Calculated properties

A Cr dopant on an In site in CdInPSe (R3m, #160) (in the growth environment that most promotes this defect) was studied in r2SCAN+rVV10 with HSE06 band edges (remark: further charges may be stable), where its defect formation energy ΔHD,q (q = +1, EF = EV) equals 1.26 eV, its defect formation energy ΔHD,q (q = 0, EF = EV) equals 1.68 eV, its defect formation energy ΔHD,q (q = -1, EF = EV) equals 2.94 eV and its defect formation energy ΔHD,q (q = -2, EF = EV) equals 4.93 eV.
rhombohedral graphite (C) (R-3m, #166) was studied in r2SCAN+rVV10, where its volume-normalised absorption cross-section of a small spherical particle in water over 400–700 nm equals 10 μm²/μm³ and its volume-normalised absorption cross-section of a small spherical particle in water over 700–1350 nm equals 5.8 μm²/μm³.
Within r2SCAN+rVV10 with HSE06 band edges, a Sb dopant on a Se site in ScSiSe3 (R-3, #148) (remark: further charges may be stable) is found to have a 0–0 transition energy for hole capture starting from charge state -1 of 1.30 eV, a lattice relaxation energy for hole capture by the -1 charge state of 0.26 eV, a ⟨ħω⟩ (h⁺ capture, initial q = -1) of 30 meV, a lower bound on the Huang–Rhys factor S for hole capture in charge state -1 of 8.4, a classical nonradiative hole-trapping barrier (defect charge -1 before capture) of 1.08 eV and a luminescence band maximum for radiative capture of a hole by the defect with charge -1 of 1.05 eV.
FrPdF5 (Imma) was studied in DFT-r2SCAN, where its V/N equals 19.9 Å3/atom.
Within DFT-r2SCAN, PdInF6 (P-1) is found to have a conduction-band effective mass of 4.40 m_e.
MgSnO3 (R3c) was studied in DFT-HSE06, where its magnetization M equals 0.00 μ_B/atom.
BiSiSe3 (R-3, #148) (T = 300 K) was studied in r2SCAN+rVV10, where its κL,a equals 3.5 W m-1 K-1, its b-axis lattice thermal conductivity equals 3.5 W m-1 K-1 and its κL along c equals 0.93 W m-1 K-1.
SrHg2F8 (I422) was studied in DFT-r2SCAN, where its ρ equals 5.82 g/cm³, its energy relative to competing phases equals 16 meV/atom and its cohesive energy Ec equals 2.95 eV per atom.
Y5Pb3 (P63/mcm, #193) was studied in RPBE, where its lattice parameter a equals 9.153 Å and its lattice constant c equals 6.734 Å.
Within DFT-r2SCAN, ordered HgSe0.8Te0.2 (R3m, #160) ((0001)-plane biaxial strain: +1.5%) is found to have a strain energy per atom of 3.316 meV/atom and a mean in-plane stress (negative in compression) of 1.162 GPa.
Within DFT-r2SCAN, Hf3Mo2Ga3 (P63/mcm, #193) is found to have a 5d orbital population per Hf atom (occupied states) of 3.0, a centroid of the occupied Hf 5d PDOS (EF = 0) of -1.94 eV, a 4d orbital population per Mo atom (occupied states) of 5.2, a centroid of the occupied Mo 4d PDOS (EF = 0) of -2.20 eV, a 4s orbital population per Ga atom (occupied states) of 1.0 and a centroid of the occupied Ga 4s PDOS (EF = 0) of -6.99 eV.
Sr6ZnAl (I4/mmm, #139) was studied in DFT-r2SCAN, where its cohesive energy Ec equals 2.06 eV per atom and its ρ equals 3.01 g/cm³.
Within DFT-r2SCAN, Ga2Se2S (Cc) (remark: without LO-TO splitting) is found to have a highest optical phonon frequency at Γ of 391 cm⁻¹.
Within DFT-PBEsol, Cs2KCl3 (P-3m1, #164) is found to have a heat of formation of -1.99 eV per atom.
The 99Ru Mössbauer spectrum of Cr3RuRh2 (P4/mmm, #123) was studied in DFT-r2SCAN, where its Ru Mössbauer shift δ (w.r.t. Ru metal) equals 0.08 mm/s, its quadrupole coupling eQV_zz at the Ru site equals 0.16 mm/s, its EFG tensor eigenvalue Vzz for Ru equals 2.11 ×10²¹ V/m² and its EFG asymmetry parameter η at the Ru site equals 0.00.
Within r2SCAN+rVV10, La3YAs4 (Cmmm, #65) is found to have an EFG tensor eigenvalue Vzz for Y of -0.31 ×10²¹ V/m² and an EFG asymmetry parameter η at the Y site of 0.10.
BaSrY2O5 (P1, #1) was studied in DFT-HSE06, where its V/N equals 16.7 Å3/atom.
Within DFT-r2SCAN, PrCr2Si2C (P4/mmm, #123) is found to have a rate of change of the top mode's frequency with pressure of 6.0 cm-1/GPa, a −∂ln ν/∂ln V for the topmost phonon mode of 1.50, a min. Grüneisen γ (modes ≥ 50 cm-1) of 0.66 and a B0 of 143 GPa.
Within r2SCAN+rVV10, BaAg2SbCl8 (P-1) is found to have an average QTAIM charge of Ag of 0.70 e, an average QTAIM charge of Ba of 1.64 e, an average QTAIM charge of Sb of 1.82 e and an average QTAIM charge of Cl of -0.61 e.
NdBi3O4Br4 (Amm2, #38) was studied in r2SCAN+rVV10, where its effective hole mass for density of states calculations equals 4.0 m_e, its 300 K effective density of valence-band states NV equals 2e+20 cm⁻³ and its ΔE(VB1–VB2) equals 0.08 eV.
Within r2SCAN with HSE06 band edges, a Li dopant on a Ca site in CaHfTi2O7 (P-1, #2) (Wyckoff 2i, x = 0.0, y = 0.25, z = 0.01, growth conditions giving the defect its lowest formation energy) is found to have a defect formation energy ΔHD,q (q = +2, EF = EV) of -0.32 eV, a defect formation energy ΔHD,q (q = +1, EF = EV) of 0.75 eV and a defect formation energy ΔHD,q (q = -1, EF = EV) of 3.00 eV.
V6PtMg (Pm-3, #200) was studied in PBEsol+DMFT, where its largest long-lived d-shell local moment in the paramagnetic state equals 0.351 μ_B, its largest instantaneous d-shell magnetic moment equals 1.963 μ_B and its quasi-particle mass in units of the bare band mass equals 1.375.
CaRhAg (Imma) was studied in DFT-HSE06, where its calculated E_gap equals 0.00 eV.
Hf2TiSiC4 (P3m1) (P3m1 order with 30% unlike pairs) was studied in PET-OMat-S (machine-learned potential), where its heat of formation equals -0.18 eV per atom.
Within r2SCAN+rVV10 with HSE06 band edges, the tetragonal Cu2CdSnS4(001)/stannite Ag2ZnSnS4(001) interface is found to have a valence band offset (Cu2CdSnS4 relative to Ag2ZnSnS4) of 0.382 eV and a conduction band offset (Cu2CdSnS4 relative to Ag2ZnSnS4) of 0.127 eV.
Within the RPA on the volume (on r2SCAN's orbitals), Li2Cr2O7 (C2/c, #15) is found to have a V_RPA of 13.04 Å3/atom.
Within r2SCAN+rVV10, In4SbS3 (I4/mmm, #139) is found to have a heat of formation of -0.48 eV per atom.
TlPt3O6 (Cmmm, #65) was studied in DFT-PBEsol, where its bulk modulus equals 203 GPa.
BaMnSe3 (P21/m) was studied in DFT-HSE06, where its calculated E_gap equals 0.00 eV.
Within r2SCAN+rVV10 with dielectric-dependent hybrid r2SCAN band edges, the chalcopyrite CuAlTe2(110)/tetragonal CuInSe2(110) interface, fit 3 (remark: this method missed its lab check) is found to have a valence band offset (CuAlTe2 relative to CuInSe2) of 0.18 eV and a conduction band offset (CuAlTe2 relative to CuInSe2) of 1.63 eV.
hexagonal Pt2B(0001) on an orthorhombic LaRh(010) substrate was studied in r2SCAN+rVV10, where its W_sep equals 3.05 J/m2, its shortest film–substrate distance equals 2.79 Å and its contact potential equals 2.58 eV.
Ba2Pd3Au (R-3m) was studied in DFT-r2SCAN, where its first-neighbor distance r(Pd–Au) equals 2.84 Å and its first-neighbor distance r(Ba–Pd) equals 3.32 Å.